Simulation summary

AlMoF6 (C2/m); r2SCAN+U; conventional cell volume 197.4 Å³; number of atoms in the cell 16; volume per atom 12.34 Å³
FeMnB8 (P2/m); DFT-PBEsol; volume of the conventional unit cell (10 atoms) 70.82 Å³
NiCoRu (P3m1); MACE-MPA-0 (machine-learned potential); cell volume V (3 atoms) 36.58 Å³
InB3P4 (P-43m); DFT-PBE; cell volume V (Z = 1) 119.8 Å³
CuNbTe2 (P21/m); r2SCAN+rVV10; conventional cell volume (Z = 2) 178.2 Å³
Al2ScSi2 (P-3m1); DFT (LDA); volume of the unit cell 88.24 Å³; number of atoms in the cell 5
WMgBaO5 (P-1); DFT-r2SCAN; volume of the unit cell 995.8 Å³; number of atoms in the cell 64
HfMo2S8 (P-3m1); rVV10; unit cell volume (Z = 1) 280.5 Å³; volume per atom 25.50 Å³
B3 zinc oxide; PBE+SOC; volume of the conventional unit cell (Z = 4) 99.51 Å³
SnGa2Te (I-42d); DFT-HSE06; cell volume V 481.0 Å³; number of atoms in the cell 16
Al3Ru2 (I4/mmm); DFT-HSE06; unit cell volume 134.1 Å³; number of atoms in the cell 10
pyrochlore yttrium hafnate (Fd-3m); DFT-PBE; unit cell volume (Z = 8) 1158 Å³; volume per atom 13.16 Å³
ZnSeO4 (zinc selenate) (Pnma); DFT-PBE; unit cell volume (24 atoms) 318.1 Å³; volume per atom 13.25 Å³
Sc2InCl5F2 (P2/m); r2SCAN+rVV10; volume of the unit cell 523.0 Å³; number of formula units Z 2
NbCoO4 (C2/m); PBE+U; conventional cell volume (Z = 4) 292.8 Å³
ZrHf2SiS8 (Cm); MACE-MPA-0 (machine-learned potential); volume of the conventional unit cell 568.3 Å³; number of atoms in the cell 24